compound  space group  system  theory  computed band gap [eV]
1T-MoS2  P-3m1  at 2 GPa  rev-vdW-DF2  0.0
Cd2Sn5S7  R3m  on the lattice of Cd2Zn5S7  PBEsol  0.0
tetragonal Mo1 Nb3 Ru2  P4/mmm  -  HSE06  0.0
tetragonal Mo1 Pt6 Zn1  P4/mmm  -  r2SCAN+rVV10  0.0
hexagonal B1 Ba1 F10 P1  P-62m  -  HSE06  10.0
orthorhombic Al1 As4 B2 Ga1  Imm2  -  r2SCAN+D4  0.3
monoclinic C1 N1 S2 Y4  P2/m  (001) in-plane biaxial strain of +0.8%  HSE03  0.0
orthorhombic Se1 Sn1 Te1  Pnma  -  HSE06  0.0